DFT results

Te-doped NiSi(010)/Si(001) interface (Te on Si site), 1.69×10¹⁴ per cm²
functional: DFT-r2SCAN
remark: a nearly equal site gives another shift; a lone dopant may differ; an idealized interface; this method failed its lab check
E(Si site, bulk NiSi) − E(main interface site): 1.51 eV

Zn3BeSe4 [P-43m], Li on Be's site
functional: r2SCAN with HSE06 band edges
remark: further charges may be stable
acceptor ionization energy (−/0): 0.17 eV
transition level ε(−/0) measured down from the CBM: 2.81 eV